Crystal	Space group	Method	Result
Cu4Ti3O8	P2/m	DFT-r2SCAN	rigidity modulus 40 GPa; tensile modulus 109 GPa
Ba$_2$ErCl$_7$	P2$_1$/c	r2SCAN+rVV10	rigidity modulus 16.5 GPa; tensile modulus 43.1 GPa; lateral contraction ratio ν 0.31; ρ 4.20 g/cm^3; bulk modulus −V(∂P/∂V) 36.6 GPa; universal anisotropy factor A$_U$ 0.16
Ta$_4$Ni$_2$C	Fd$\bar{3}$m	DFT-r2SCAN	rigidity modulus 115 GPa; tensile modulus 298 GPa; lateral contraction ratio ν 0.30; ρ 14.5 g/cm^3; bulk modulus −V(∂P/∂V) 244 GPa; universal anisotropy factor A$_U$ 0.01
Y$_2$AsSe	P4/mmm	DFT-r2SCAN	rigidity modulus 54.8 GPa; tensile modulus 135 GPa; lateral contraction ratio ν 0.23; ρ 5.69 g/cm^3; bulk modulus −V(∂P/∂V) 84.3 GPa; universal anisotropy factor A$_U$ 0.89
MgRhPdCu	F-43m	DFT-r2SCAN	rigidity modulus 47.6 GPa; tensile modulus 129 GPa; lateral contraction ratio ν 0.36; ρ 8.86 g/cm^3; bulk modulus −V(∂P/∂V) 150 GPa; universal anisotropy factor A$_U$ 4.3
V$_3$Ru$_4$Si	R$\bar{3}$m	DFT-r2SCAN	rigidity modulus 123 GPa; tensile modulus 319 GPa; lateral contraction ratio ν 0.30; ρ 9.29 g/cm^3; bulk modulus −V(∂P/∂V) 266 GPa; universal anisotropy factor A$_U$ 0.04
Ta$_3$FeN	Cmcm	DFT-r2SCAN	rigidity modulus 126 GPa; tensile modulus 324 GPa; lateral contraction ratio ν 0.29; ρ 14.8 g/cm^3; bulk modulus −V(∂P/∂V) 253 GPa; universal anisotropy factor A$_U$ 0.37
Ti$_3$W$_4$B$_8$	Immm	DFT-r2SCAN	rigidity modulus 232 GPa; tensile modulus 553 GPa